Computed values

formula, symmetry, theory, result
Ni2Pd7Te, "C2/m, no. 12", PBEsol, volume of the unit cell (60 atoms) 867.6 Å³
K3Tl5Cu12Te16, "P4/mmm, no. 123", PBEsol, conventional cell volume (Z = 1) 933.1 Å³; volume per atom 25.92 Å³
NaFe2O4, "P21/m, no. 11", r2SCAN, unit cell volume 165.6 Å³; number of formula units Z 2; volume per atom 11.83 Å³
V2NSb, "P63/mmc, no. 194", TPSS, unit cell volume 106.8 Å³; number of formula units Z 2
Ni2PdTiO6, "R3, no. 146", r2SCAN+U, unit-cell volume (hexagonal axes) 304.5 Å³; number of atoms in the cell 30
ScGa3O6, "P-1, no. 2", HSE06, unit cell volume (20 atoms) 223.2 Å³
Y2Pd5Cu2Zn, P4/mbm, r2SCAN, unit-cell volume (20 atoms) 330.6 Å³; volume per atom 16.53 Å³
antimony sesquioxide (Sb2O3), "P-3m1, no. 164", r2SCAN+D4, cell volume V (5 atoms) 69.92 Å³
Bi2Sn3Te6, "R-3m, no. 166", HSE06+D3, cell volume V (hexagonal axes) 1030 Å³; number of formula units Z 3
RhCoCdAl, "F-43m, no. 216", MACE-MPA-0 (machine-learned potential), unit cell volume 232.9 Å³; number of formula units Z 4
YSc2Ag3S6, "P31m, no. 157", SevenNet-0+D3(BJ) (machine-learned potential), unit cell volume 250.1 Å³; number of atoms in the cell 12
Ba6Sb2I3Br, "C2/m, no. 12", r2SCAN+rVV10, cell volume 1016 Å³; number of atoms in the cell 24
Fe2VTe4, "C2/m, no. 12", r2SCAN, unit cell volume 363.7 Å³; number of atoms in the cell 14
Hf2SnS4Se2, Cm, rVV10, unit cell volume 441.0 Å³; number of formula units Z 2
CuBSe2, "C2/m, no. 12", PBEsol, volume of the conventional unit cell (Z = 4) 283.2 Å³; volume per atom 17.70 Å³
GdY3Te4I4, "Cmm2, no. 35", r2SCAN, conventional cell volume (Z = 2) 972.0 Å³